[r2SCAN+D4] SiH3Br in P21/c: density ρ = 2.13 g/cm^3, energy relative to competing phases = -10 meV/atom
[r2SCAN] KTl(CN)4 in I41/a: density ρ = 2.79 g/cm^3, energy relative to competing phases = 493 meV/atom, cohesive energy (E_coh) = 4.92 eV/atom
[r2SCAN] Ti3Rh in Pm-3n: density ρ = 6.50 g/cm^3, cohesive energy (E_coh) = 5.31 eV/atom, density of states at the Fermi energy = 0.965 per eV per atom
[r2SCAN+rVV10] TlNaTe2 in I4/mcm: density ρ = 6.43 g/cm^3, energy relative to competing phases = 58 meV/atom, cohesive energy (E_coh) = 2.63 eV/atom
[PBEsol] Ta2Hf2Mg3S8 in P2/m: density ρ = 6.72 g/cm^3, density of states at the Fermi energy = 0.02 per eV per atom
[r2SCAN] LiCs3Si5 in Imm2, non-spin-polarized: density ρ = 2.79 g/cm^3, cohesive energy (E_coh) = 3.06 eV/atom
[r2SCAN] Ni3UB2 in P6/mmm: density ρ = 10.88 g/cm^3, cohesive energy (E_coh) = 5.60 eV/atom, density of states at the Fermi energy = 0.97 per eV per atom
[PBE] Fe2MoB4 in Immm: density ρ = 7.16 g/cm^3, energy relative to competing phases = 1 meV/atom, cohesive energy (E_coh) = 6.28 eV/atom, density of states at the Fermi energy = 0.46 per eV per atom
[r2SCAN+rVV10] Sr4Cu2Fe2O9 in C2/m: density ρ = 5.51 g/cm^3, energy relative to competing phases = 61 meV/atom, cohesive energy (E_coh) = 5.20 eV/atom
[r2SCAN+rVV10] OsNa2F6 in P-31m: density ρ = 4.97 g/cm^3, energy relative to competing phases = 29 meV/atom, cohesive energy (E_coh) = 4.24 eV/atom
[r2SCAN+U] CoNa2O3 in Cmc21: density ρ = 3.02 g/cm^3
[r2SCAN] AgInF4 in C2/c: density ρ = 5.73 g/cm^3, energy relative to competing phases = 45 meV/atom, cohesive energy (E_coh) = 3.69 eV/atom
[r2SCAN+U+rVV10] Fe2Cs3Cl9 in P-3m1: density ρ = 3.58 g/cm^3
[r2SCAN+rVV10] Au2RbCsI6 in I-4m2: density ρ = 5.69 g/cm^3, energy relative to competing phases = 6 meV/atom, cohesive energy (E_coh) = 2.58 eV/atom
[r2SCAN+rVV10] Tl2HgGeS4 in I-42m: density ρ = 6.84 g/cm^3, energy relative to competing phases = 7 meV/atom, cohesive energy (E_coh) = 3.15 eV/atom
[r2SCAN] Lu3YB4O12 in R3m: density ρ = 6.61 g/cm^3, energy relative to competing phases = 231 meV/atom, cohesive energy (E_coh) = 6.91 eV/atom
[r2SCAN] Sn2BaP2 in P63/mmc, non-spin-polarized: density ρ = 5.24 g/cm^3, cohesive energy (E_coh) = 3.64 eV/atom, density of states at the Fermi energy = 0.01 per eV per atom
[r2SCAN] rhombohedral BiBaO3 in R-3: density ρ = 7.90 g/cm^3, energy relative to competing phases = -20 meV/atom, cohesive energy (E_coh) = 4.56 eV/atom [experiment: BiBaO3 (orthorhombic): density 7.88 g/cm³]
[r2SCAN+rVV10] RbS2 in C2: density ρ = 2.80 g/cm^3, cohesive energy (E_coh) = 3.12 eV/atom
[r2SCAN+rVV10] Bi3Sr3K4Se10 in C2/m: density ρ = 5.02 g/cm^3, cohesive energy (E_coh) = 3.53 eV/atom, density of states at the Fermi energy = 0.688 per eV per atom
[r2SCAN] Al2SrSi2O8 in P-3: density ρ = 3.04 g/cm^3, energy relative to competing phases = 7 meV/atom, cohesive energy (E_coh) = 6.42 eV/atom [experiment: Al2SrSi2O8 (phase not stated): density 3.12 g/cm³ (specific gravity)]
[r2SCAN] scheelite-type BaWO4 in I41/a: density ρ = 6.33 g/cm^3, energy relative to competing phases = -91 meV/atom, cohesive energy (E_coh) = 6.44 eV/atom [experiment: density 6.35 g/cm³ (tetragonal)]
[r2SCAN] AuNaSe in Cmcm: density ρ = 6.57 g/cm^3, cohesive energy (E_coh) = 3.06 eV/atom
[PBE] Sn2Li5 in R-3m: density ρ = 3.56 g/cm^3, energy relative to competing phases = 2 meV/atom, cohesive energy (E_coh) = 2.46 eV/atom, density of states at the Fermi energy = 0.17 per eV per atom [experiment: density 3.56 g/cm³]
[r2SCAN+rVV10] ZnK4P2 in R-3m: density ρ = 2.01 g/cm^3, energy relative to competing phases = -60 meV/atom, cohesive energy (E_coh) = 2.30 eV/atom
[r2SCAN] AuCsS2 in P2/c: density ρ = 4.89 g/cm^3, energy relative to competing phases = 45 meV/atom, cohesive energy (E_coh) = 3.18 eV/atom
[r2SCAN+rVV10] Rh4Mn3Sb3 in Imm2: density ρ = 9.09 g/cm^3, cohesive energy (E_coh) = 4.72 eV/atom, density of states at the Fermi energy = 0.373 per eV per atom
[PBE] LiReO4 in R-3m: density ρ = 3.15 g/cm^3, energy relative to competing phases = 13 meV/atom, cohesive energy (E_coh) = 5.58 eV/atom [experiment: LiReO4 (P-1): density 4.81 g/cm³]
[r2SCAN] FeMn5C3 in P2/m: density ρ = 6.52 g/cm^3, energy relative to competing phases = 31 meV/atom, cohesive energy (E_coh) = 4.88 eV/atom, density of states at the Fermi energy = 0.41 per eV per atom
[PBEsol] Ag4Mg4SbAs3 in P-43m: density ρ = 5.897 g/cm^3, mean nearest-neighbour (NN) spacing = 2.698 angstrom, lattice constant a = 6.270 angstrom, avg. distance from Sb to its 4 NNs = 2.767 angstrom, avg. distance from As to its 4 NNs = 2.698 angstrom
[PBEsol] ZnPt5Mg4Ge5 in I-4: density ρ = 9.22 g/cm^3, density of states at the Fermi energy = 0.45 per eV per atom
[r2SCAN+U] Mn7Pr8O24 in P-1: density ρ = 6.76 g/cm^3, energy relative to competing phases = -15 meV/atom, density of states at the Fermi energy = 0.07 per eV per atom